DFT results

GGA-PBEsol predicts that WTiS<sub>3</sub>Te (P3m1) has a total spin moment of 0.00 μB/formula unit. GGA-PBEsol gives Ti3Cr3O (Fd-3m) a net magnetic moment of 0.00 μB per formula unit. GGA-PBE predicts that Tl<sub>3</sub>Ag<sub>5</sub>Se<sub>4</sub> (Pm) has a magnetic moment per formula unit of 0.00 μB. HSE gives Al<sub>2</sub>CS (I-42d) a magnetic moment of 0.00 μB/formula unit. HSE predicts that CaCo<sub>2</sub>P<sub>2</sub> (I4/mmm) has a magnetic moment of 1.70 μB/formula unit. HSEsol predicts that Tl<sub>3</sub>InCl<sub>6</sub> (P-1) has a total magnetic moment of 0.00 μB per formula unit. GGA-PBE predicts that LiPd2Pb (Fm-3m) has a net magnetic moment of 0.00 μB per formula unit. r²SCAN+rVV10 gives Bi2IrVTe6 (P-1) (remark: the magnetic order is undecided) a M<sub>tot</sub> per f.u. of 1.96 Bohr magnetons. r²SCAN+U gives KCo2ScF8 (C2/m) a net moment of 0.00 μB/formula unit. r²SCAN predicts that Ba<sub>2</sub>Rh<sub>2</sub>Ir<sub>2</sub>B (Imm2) has a total spin moment of 0.00 μB per formula unit. r²SCAN predicts that K<sub>2</sub>Ba<sub>4</sub>Nb<sub>2</sub>O<sub>9</sub>(O<sub>2</sub>) (P1) has a total magnetic moment per formula unit of 0.00 μB. r²SCAN gives Ba<sub>2</sub>Ga<sub>3</sub>Sn (Fmmm) a net magnetic moment of 0.00 μB per formula unit. GGA-PBEsol gives L12 TiCo<sub>3</sub> (Pm-3m) a total magnetic moment per formula unit of 2.66 μB. r²SCAN predicts that Zr2MnVPt4 (Cmmm) (remark: another spin order may be lower) has a total magnetic moment per formula unit of 6.76 μB. r²SCAN predicts that LiB6C (Cmce) has a net moment of 0.00 μB/formula unit. GGA-PBEsol gives Ca<sub>2</sub>VO<sub>4</sub> (Pbam) a total magnetic moment of 1.00 μB/formula unit. r²SCAN gives BaSc<sub>4</sub>O<sub>6</sub> (Cmcm) a net magnetic moment of 0.00 μB per formula unit. GGA-PBE predicts that LiSr<sub>2</sub>ReN<sub>4</sub> (I-4) has a total spin moment per formula unit of 0.00 μB. rev-vdW-DF2 gives V2MoSe2Te4 (P3m1) (remark: another spin order may be lower) a total spin moment per formula unit of 1.63 μB. GGA-PBEsol predicts that AgCu<sub>4</sub>CdSn<sub>2</sub>Te<sub>4</sub>Se<sub>4</sub> (P-42m) has a magnetic moment of 0.00 μB/formula unit. r²SCAN+rVV10 gives NiGeSi<sub>2</sub> (P-3m1) a net magnetic moment of 0.00 μB/formula unit. r²SCAN+rVV10 gives RbHgGa<sub>2</sub>I<sub>8</sub> (P-3) a net magnetic moment of 0.00 μB per formula unit. r²SCAN gives Rb<sub>2</sub>TiSiO<sub>5</sub> (Cm) a magnetic moment per formula unit of 0.00 μB. r²SCAN predicts that LiIrSn (Cmcm) has a total spin moment per formula unit of 0.00 μB. r²SCAN predicts that rhombohedral sodium niobate (R3c) has a magnetic moment per formula unit of 0.00 μB. r²SCAN+rVV10 gives NaSnBiAs<sub>2</sub> (R3m) a total magnetic moment of 0.00 μB/formula unit. PBE+U predicts that KCrAs<sub>2</sub>O<sub>7</sub> (C2) (remark: another spin order may be lower) has a total spin moment per formula unit of 3.00 μB. r²SCAN predicts that Y2AuIn3 (Pmm2) has a total spin moment per formula unit of 0.33 μB. r²SCAN+rVV10 gives Sc6Ru7Ga16 (Fm-3m) a magnetic moment of 0.00 μB/formula unit. r²SCAN gives Ca<sub>3</sub>Hf<sub>7</sub>C<sub>7</sub>O<sub>3</sub> (P4/mmm) a magnetic moment per formula unit of 0.00 μB. r²SCAN predicts that potassium fluorosilicate (R-3m) has a total spin moment per formula unit of 0.00 μB. r²SCAN predicts that KTaNbMoSi<sub>6</sub>N<sub>12</sub> (P-6) has a magnetic moment per formula unit of 0.00 μB.